At the GFN1-xTB (tight binding) level, CSi<sub>3</sub> in P3m1 shows a volume of the conventional unit cell of 130.0 Å³, a number of formula units Z of 2 and a volume per atom of 16.25 Å³.